Substitutional F on the O site (F_O) in HfO2 glass (mean over sites, Fermi level at the valence band's top, against F2 molecules and O2 molecules) was studied in HSE06 (remark: this method failed its lab check; a learned potential made the glass; the carrier often lies away from the defect), where its ΔE_f (charge state 0) equals 1.39 eV.